Ru2GeZn (space group P4/mmm) | DFT-PBEsol | cell volume (Z = 1): 53.25 Å³ | volume per atom: 13.31 Å³
TiNb2TaSi4 (space group Pmm2) | PET-MAD-S 1.6 (machine-learned potential) | unit-cell volume: 125.0 Å³ | number of atoms in the cell: 8
AgAu (space group P4/mmm) | EAM (force field) | unit cell volume: 33.50 Å³ | number of formula units Z: 1
Ni3Ir2 (space group R-3m) | DFT (r2SCAN) | cell volume (hexagonal axes): 186.3 Å³ | number of formula units Z: 3
cubic perovskite barium titanate | DFT-PBEsol | conventional cell volume: 63.25 Å³ | number of atoms in the cell: 5 | volume per atom: 12.65 Å³
CeTa3S6 (space group R32) | DFT (r2SCAN) | cell volume V (hexagonal axes): 631.5 Å³ | number of atoms in the cell: 30
Ta2TiWSi4 (space group Pmm2) | DFT (r2SCAN) | unit-cell volume: 122.1 Å³ | number of formula units Z: 1
CsLi2TeBr (space group I4mm) | DFT-PBEsol | volume of the unit cell (10 atoms): 298.3 Å³